Ti$_{2}$AlAg (space group P4/mmm) by MACE-MPA-0 (machine-learned potential) => unit-cell volume (4 atoms) 66.11 Å³
AcLuS$_{3}$ (space group Cmcm) by PET-MAD-S 1.6 (machine-learned potential) => unit-cell volume (20 atoms) 498.0 Å³
Ca$_{2}$OsH$_{6}$ (space group Fm$\bar{3}$m) by r2SCAN => unit-cell volume (36 atoms) 376.6 Å³
FeThTe (space group F$\bar{4}$3m) by r2SCAN => unit-cell volume 273.1 Å³, number of atoms in the cell 12
InGaMgO$_{4}$ (space group R3m) by SevenNet-0 (machine-learned potential) => unit-cell volume (hexagonal axes) 253.0 Å³, number of atoms in the cell 21
Ba$_{2}$TiPbO$_{6}$ (space group Amm2) by SevenNet-0 (machine-learned potential) => unit-cell volume (Z = 2) 305.9 Å³
Li$_{2}$AgSn (space group F$\bar{4}$3m) by RPBE => unit-cell volume (16 atoms) 300.1 Å³, volume per atom 18.75 Å³
RbKLi$_{2}$O$_{2}$ (space group P4/nmm) by r2SCAN+rVV10 => unit-cell volume 165.4 Å³, number of atoms in the cell 12